r2SCAN+rVV10 gives Y6Bi3TeSe2 (C2/m) an elastic constant (C44) of 58.6 GPa, an elastic constant (C55) of 58.2 GPa, an elastic constant (C66) of 41.7 GPa, an elastic constant (C15) of -22.3 GPa, an elastic constant (C25) of 23.0 GPa and an elastic constant (C35) of 0.5 GPa.
r²SCAN predicts that YMoC₂ (Pnma) has a volume of 13 Å³/atom.
r2SCAN+rVV10 predicts that CuHTe (P1̄) has a mean Bader basin volume (Cu) of 13.0 Å³, a mean Bader basin volume (H) of 9.0 Å³ and a mean Bader basin volume (Te) of 34.5 Å³.
r2SCAN with HSE06 band edges gives a N-on-O substitution (N_O) in BaZrO₃ (I4/mcm) (site 4a at 0 0 0.25) a transition level above valence band (+3/+2) of 1.26 eV, a transition level below conduction band (+3/+2) of 3.44 eV, a transition level above valence band (0/-1) of 1.90 eV and a transition level below conduction band (0/-1) of 2.80 eV.
PBEsol+D3 predicts that ordered GaSe₀.₆₂₅S₀.₃₇₅ (P3m1) (at 1 GPa) has a theoretical band gap of 1.0 eV.
HSE06 gives a configurationally random alloy of Mg₀.₆₃₆Hg₀.₃₆₄S (F4̄3m) a theoretical band gap of 2.3 eV.
r²SCAN predicts that LaAu2InAl (P4/nmm) has a bulk modulus of 94 GPa.
r²SCAN predicts that SrPd₂InSi (P4/nmm) has a resistivity times mean free path along worst axis of 19.2 ×10⁻¹⁶ Ω m².
r2SCAN+D3(BJ) predicts that a neutral Ta vacancy in Ti3TaSn2 (P-3m1) (54-atom cell) has a density of states within about 0.4 eV of the Fermi level of 0.745 states/eV per atom.
r²SCAN predicts that Sc₂ZrZn (P4mm) has a formation energy of -0.1 eV/atom.
r2SCAN with HSE06 band edges predicts that the a-ZrO₂/crystalline Hf₃YC₄ interface, with 7 O/nm² at the interface (remark: a learned potential made the glass; doubtful) has a hole barrier of 3.979 eV.
r2SCAN+rVV10 with HSE06 band edges predicts that germanium selenide/indium monoselenide bilayer (remark: this method failed a lab check: barrier for holes) has a hole barrier from the lower sheet into the upper of -1.450 eV.
r²SCAN predicts that amorphous Ta₀.₉₅Hf₀.₀₅Ox (remark: a learned potential made the glass) has a static dielectric constant of 20.441.
HSE06 predicts that Ca2CdNSb (P4/mmm) has a bulk modulus of 67 GPa.
r²SCAN gives ScRhSb2 (P-3m1) a theoretical band gap with spin-orbit coupling of 0.00 eV.
r2SCAN+rVV10 predicts that BaInAlTe₄ (P4/nbm) (at 300 K) has a lattice thermal conductivity within one 100 nm grain (a) of 1.1 W/(m K), a lattice thermal conductivity within one 100 nm grain (b) of 1.1 W/(m K) and a lattice thermal conductivity within one 100 nm grain (c) of 1.4 W/(m K).
r²SCAN predicts that Hf₂ZrS (Cmcm) has a plasma frequency of 2.93 eV, a rms Fermi velocity of 3.67 ×10⁵ m/s, a resistivity times mean free path of 22.1 ×10⁻¹⁶ Ω m², a lowest plasma frequency of 2.55 eV, a highest plasma frequency of 3.29 eV and a resistivity times mean free path along best axis of 17.6 ×10⁻¹⁶ Ω m².
r2SCAN+rVV10 gives Cs₂Cu₂ThSe₄ (C2/m) a distance to the next valence band of 0.17 eV.
r²SCAN predicts that MoNiPt₂ (I4/mmm) has a magnetisation of 0.072 T and a spin polarisation at Fermi level of 8 %.
r²SCAN predicts that alpha-LiGaO2 (R-3m) has a net magnetic moment of 0.0 μB/atom.
r²SCAN gives YBiO₃ (R3c) a nearest neighbours (Bi–O) of 2.22 Å and a nearest neighbours (Y–O) of 2.22 Å.
r²SCAN predicts that Sr₂EuV₂O₈ (R3̄m) has a distance to the next valence band of its spin of 0.00 eV.
HSE06 + spin-orbit coupling gives electron carriers in Sr₂YTaO₆ (I4/m) a Seebeck coefficient at 600 K (doping 1e+18 per cm³) of -681 μV/K, a Seebeck coefficient at 600 K (doping 1e+19 per cm³) of -484 μV/K, a Seebeck coefficient at 600 K (doping 1e+20 per cm³) of -293 μV/K and a Seebeck coefficient at 600 K (doping 1e+21 per cm³) of -121 μV/K.
r²SCAN predicts that TaSiTe (P4/nmm) has a density of 8.59 g/cm³, an energy above competing phases of 59 meV/atom, a cohesive energy of 5.39 eV/atom and a states at Fermi level of 0.38 per eV per atom.
r²SCAN gives ordered Rb₀.₅Cs₀.₂₅K₀.₂₅AgS (C2/m) (+1% biaxial strain in the (100) plane) (remark: without LO-TO splitting) a highest zone-center phonon frequency of 260 cm-1.
HSE06 predicts that a (110) slab of Sc₄ZrZn (P4/mmm) (4.5 Å film) has a theoretical band gap of 0.0 eV.
r²SCAN gives Hf2GaAs3 (P-4m2) a mean Bader basin volume (Hf) of 13.7 Å³, a mean Bader basin volume (Ga) of 16.2 Å³ and a mean Bader basin volume (As) of 22.4 Å³.
r2SCAN+U+rVV10 predicts that RbCu₂HgCl₆ (P1̄) has an energy above hull of 47 meV/atom, a density of 4.23 g/cm³ and a formation energy with spin-orbit coupling of -1.023 eV/atom.
PBEsol predicts that CrB₃ (R3̄m) has a density of states within about 0.2 eV of the Fermi level of 0.190 states/eV per atom.
PBEsol gives CuTaO₃ (C2/m) a volume of 14 Å³/atom.
r²SCAN gives VNiRhPt (I4̄m2) a theoretical band gap of 0.0 eV.
r²SCAN predicts that a (112̄0) slab of Co₃NiCu₃ (R3m) (6.2 Å film) has a work function of 4.4 eV.